Task: estimate the r²SCAN+U+rVV10 and HSE06 result for potassium oxopentachloromolybdate(V) (K2MoOCl5) [Pnma].
Answer: highest polar longitudinal frequency 1021 cm-1

Q: What does r²SCAN give for MgIn2SnO6 [R3]?
A: The highest polar longitudinal frequency is 659 cm-1.

Q: What does r²SCAN give for calcium metaborate (CaB2O4) [Pbcn]?
A: The highest polar longitudinal frequency is 1603 cm-1.

Task: estimate the r²SCAN and HSE06 result for Ba2PrRuO6 [C2/m].
Answer: highest polar longitudinal frequency 709 cm-1

Q: What does r²SCAN give for MgAl2SiN4 [I-42m]?
A: The highest polar longitudinal frequency is 964 cm-1.

Task: estimate the r²SCAN and r²SCAN+rVV10 result for Cs2Zn3S4 [Ibam].
Answer: highest polar longitudinal frequency 330 cm-1

Task: estimate the r²SCAN result for GaAl4P5 [Imm2].
Answer: highest polar longitudinal frequency 492 cm-1

Task: estimate the r²SCAN+U and HSE06 result for BiCoF6 [P-1].
Answer: highest polar longitudinal frequency 598 cm-1